rhombohedral sodium azide (NaN₃) [R-3m], under an applied pressure of 9 GPa by DFT (PBEsol) → volume 11.6 Å³ per atom
orthorhombic Zr₂AlSi [Amm2] by DFT (PBE) → volume 18.9 Å³ per atom